{"formula": "Co6Ni9Ga", "sg": "R-3m", "xc": "r²SCAN", "magnetic moment [μB per formula unit]": 16.67}
{"formula": "TlCuF4", "sg": "I4/mcm", "xc": "r²SCAN", "magnetic moment [μB per formula unit]": 0.00}
{"formula": "Ir2LaSi2", "sg": "P4/nmm", "xc": "r²SCAN", "magnetic moment [μB per formula unit]": 0.00}
{"formula": "Gd2Sb", "sg": "I4/mmm", "xc": "r2SCAN+rVV10", "magnetic moment [μB per formula unit]": 16.05}
{"formula": "Mg14MnBi", "sg": "P-6m2", "xc": "r²SCAN", "magnetic moment [μB per formula unit]": 0.00}
{"formula": "CeAu2In", "sg": "Fm-3m", "xc": "TASK", "remark": "other calculations of this phase find no net moment", "magnetic moment [μB per formula unit]": 0.89}
{"formula": "As2FeIrRb", "sg": "I-4m2", "xc": "DFT-LDA", "magnetic moment [μB per formula unit]": 0.37}
{"formula": "O4Rh2Sr", "sg": "Pmmn", "xc": "r²SCAN", "magnetic moment [μB per formula unit]": 0.00}
{"formula": "FeNbO6Pb2", "sg": "Fm-3m", "xc": "MVS", "remark": "not the ground state", "magnetic moment [μB per formula unit]": 5.00}
{"formula": "GaLaRu", "sg": "Pnma", "xc": "r²SCAN", "magnetic moment [μB per formula unit]": 0.00}
{"formula": "Al2CsLiS2Te2", "sg": "C2/m", "xc": "r2SCAN+rVV10", "magnetic moment [μB per formula unit]": 0.00}
{"formula": "Sc4GaN3", "sg": "P63/mmc", "xc": "r²SCAN", "magnetic moment [μB per formula unit]": 0.00}
{"formula": "F4NbO3Ta", "sg": "P21", "xc": "r2SCAN+rVV10", "magnetic moment [μB per formula unit]": 0.00}
{"formula": "Mn2NiO6", "sg": "P-31m", "xc": "r2SCAN+U", "magnetic moment [μB per formula unit]": 6.00}
{"formula": "MgO9V4", "sg": "P4/n", "xc": "r2SCAN+U", "magnetic moment [μB per formula unit]": 0.00}
{"formula": "La3P2", "sg": "P-3m1", "xc": "r2SCAN+rVV10", "magnetic moment [μB per formula unit]": 0.55}
{"formula": "O4SnW", "sg": "C2/c", "xc": "r²SCAN", "magnetic moment [μB per formula unit]": 0.00}
{"formula": "Mn2MoS4Se2", "sg": "P3m1", "xc": "WC", "remark": "another spin order may be lower", "magnetic moment [μB per formula unit]": 2.22}
{"formula": "MoNbS8TaZr", "sg": "Pmm2", "xc": "rVV10", "remark": "doubtful: two programs disagree under rVV10; another spin order may be lower", "magnetic moment [μB per formula unit]": 0.95}
{"formula": "SnReS3Se", "sg": "P3m1", "xc": "rev-vdW-DF2", "remark": "another spin order may be lower", "magnetic moment [μB per formula unit]": 0.84}
{"formula": "Ge3Ru2", "sg": "I4/mmm", "xc": "r²SCAN", "remark": "another spin order may be lower", "magnetic moment [μB per formula unit]": 1.30}
{"formula": "CdHo2S4", "sg": "Fd-3m", "xc": "r²SCAN", "remark": "4f moments left out", "magnetic moment [μB per formula unit]": 0.00}
{"formula": "Ba2O6RuSc", "sg": "Fm-3m", "xc": "HSE", "remark": "not the ground state", "magnetic moment [μB per formula unit]": 3.0}
{"formula": "Ba4Ca2O24Sn9", "sg": "C2/m", "xc": "r²SCAN", "magnetic moment [μB per formula unit]": 0.00}
{"formula": "O4VZn2", "sg": "C2/m", "xc": "PBEsol+U", "magnetic moment [μB per formula unit]": 1.00}
{"formula": "GdRh", "sg": "Pm-3m", "xc": "r²SCAN", "magnetic moment [μB per formula unit]": 7.0}
{"formula": "FeHf2NaO6", "sg": "Amm2", "xc": "LAK", "remark": "not the ground state", "magnetic moment [μB per formula unit]": 5.0}
{"formula": "In4GaAs5", "sg": "I-4", "xc": "HSEsol", "magnetic moment [μB per formula unit]": 0.00}
{"formula": "Nb2O8TaTi", "sg": "Pm", "xc": "GGA-PBE", "remark": "another spin order may be lower", "magnetic moment [μB per formula unit]": 0.90}
{"formula": "Ni4O9P2", "sg": "Pnma", "xc": "r2SCAN+rVV10", "remark": "another spin order may be lower", "magnetic moment [μB per formula unit]": 8.00}
{"formula": "In2SbTe", "sg": "P4/mmm", "xc": "r²SCAN", "magnetic moment [μB per formula unit]": 0.00}
{"formula": "CoC2N4H2", "sg": "Pnnm", "xc": "r2SCAN+rVV10", "remark": "the magnetic order is undecided", "magnetic moment [μB per formula unit]": 3.00}